MgPSe<sub>3</sub> (space group No. 148), two-dimensional structure, 3 layers; r2SCAN+D3(BJ); cleavage energy: 0.30 J/m²
AgMgBeAlTe4 (space group I-4), carriers: holes; PBEsol, with HSE06's band energies; hole mobility from full matrix elements, along the best axis: 120 cm²/(V s); hole mobility in the basal plane, where the crystal is tetragonal, trigonal or hexagonal: 110 cm²/(V s); hole mobility along c, where the crystal is tetragonal, trigonal or hexagonal: 120 cm²/(V s); weighted hole mobility, the mobility times the density-of-states mass to the power 3/2: 67 cm²/(V s); momentum relaxation time of holes: 41 fs; size of the Seebeck coefficient with 10¹⁸ holes per cm³, by that model: 430 μV/K